{"compound": "Sr3B2O6", "space_group": "R-3c", "method": "r2SCAN, harmonic", "max. phonon freq. (r2SCAN) [cm-1]": 1329, "ω_min at cell-doubling q-points (r2SCAN, negative if imaginary) [cm-1]": 40, "upper bound over lower bound of the lowest forbidden phonon frequency range (DFT-r2SCAN, 1 if there is none)": 1.54, "C_V per unit volume at 298 K (r²SCAN, harmonic) [MJ/(m³·K)]": 2.138}